HgZn2S2Te in No. 156; GGA-PBEsol; conventional cell volume 144.5 Å³; number of formula units Z 1
LiN3 in C2/m; optB88-vdW; conventional cell volume 85.76 Å³; number of atoms in the cell 8
Ag5In in R32; r²SCAN; conventional cell volume (hexagonal axes, 18 atoms) 323.7 Å³; volume per atom 17.99 Å³
ZrTe3 in P4/mmm; DFT-LDA; conventional cell volume (Z = 1) 108.0 Å³
U3ZrSb5 in No. 193; r2SCAN+rVV10; conventional cell volume (Z = 2) 468.4 Å³
tetragonal γ-lithium aluminate; rigid-ion Morse (force field); conventional cell volume 160.3 Å³; number of atoms in the cell 16
wurtzite gallium arsenide; DFT-LDA; conventional cell volume 89.26 Å³; number of formula units Z 2
zirconium disulfide in No. 164; PBE+D3(BJ); conventional cell volume (3 atoms) 65.36 Å³